Q: What does r2SCAN give for Mg3Au4In [P4/mmm]?
A: The average Bader charge of Mg is 1.63 e, the average Bader charge of Au is -1.37 e and the average Bader charge of In is 0.60 e.